GeBi2P2I2 (R-3m)
functional: vdW-DF-cx
unit-cell volume (hexagonal axes, Z = 3): 599.2 Å³

CaIrCoSi2 (I-4m2)
functional: PET-OMat-S (machine-learned potential)
unit cell volume: 160.7 Å³
number of formula units Z: 2

thorium(II) oxide (ThO) (Fm-3m)
functional: r2SCAN
unit-cell volume: 131.3 Å³
number of formula units Z: 4
volume per atom: 16.41 Å³

barium boride (BaB6) (Pm-3m)
functional: r2SCAN
cell volume V (7 atoms): 77.72 Å³

Cs2LiAlAs2 (Ibam)
functional: optB86b-vdW
cell volume: 684.5 Å³
number of formula units Z: 4
volume per atom: 28.52 Å³

TbMgNiH4 (P2_13)
functional: r2SCAN
cell volume (28 atoms): 291.8 Å³

ScGaTe2H2 (Pmm2)
functional: PET-MAD-S 1.6 (machine-learned potential)
cell volume (6 atoms): 111.4 Å³
volume per atom: 18.57 Å³

LiCaBi (Pnma)
functional: r²SCAN+rVV10
volume of the conventional unit cell (12 atoms): 307.3 Å³
volume per atom: 25.61 Å³

YGaN2 (R-3m)
functional: r²SCAN0
unit cell volume (hexagonal axes, 12 atoms): 141.0 Å³
volume per atom: 11.75 Å³

orthorhombic copper germanium selenide (Imm2)
functional: HSE12s+SOC
volume of the unit cell: 263.5 Å³
number of formula units Z: 2
volume per atom: 21.96 Å³

AgCuAl (Cc)
functional: r2SCAN
conventional cell volume: 173.2 Å³
number of formula units Z: 4

Zn4OSe3 (R3m)
functional: MACE-MPA-0+D3(BJ) (machine-learned potential)
cell volume (hexagonal axes): 478.0 Å³
number of atoms in the cell: 24

NiAu2Sn4 (C2/m)
functional: r2SCAN
unit cell volume (14 atoms): 306.0 Å³

V2Re2RuSi (Cmmm)
functional: r2SCAN
cell volume V (Z = 2): 160.0 Å³
volume per atom: 13.33 Å³

Hf3VC4 (Pm-3m)
functional: LDA
cell volume V (8 atoms): 88.98 Å³
volume per atom: 11.12 Å³

CoAgAl2 (Cmme)
functional: EAM (force field)
remark: doubtful: it relaxed to a cell whose proportions differ from the given one's by over 8%
unit-cell volume (Z = 4): 245.8 Å³

ScMgIn (I4mm)
functional: PBEsol
conventional cell volume: 132.8 Å³
number of formula units Z: 2

AlVSiO6 (I-42d)
functional: r2SCAN
volume of the unit cell: 1214 Å³
number of formula units Z: 8

AgNiPd2O6 (Cmmm)
functional: r2SCAN
conventional cell volume: 218.0 Å³
number of formula units Z: 2

Ti6CuGa (F4_132)
functional: r2SCAN
unit cell volume: 1006 Å³
number of atoms in the cell: 64

Zn5STe4 (R3m)
functional: PBEsol
unit cell volume (hexagonal axes): 783.5 Å³
number of formula units Z: 3
volume per atom: 26.12 Å³

Cd2Hg3SeTe4 (Imm2)
functional: Stillinger-Weber (force field)
cell volume: 652.6 Å³
number of formula units Z: 2
volume per atom: 32.63 Å³

MgSnN2 (R3m)
functional: MACE-MPA-0 (machine-learned potential)
cell volume (hexagonal axes): 175.4 Å³
number of formula units Z: 3

lanthanum scandium oxide (LaScO3) (P3m1)
functional: PBE
unit-cell volume (5 atoms): 70.90 Å³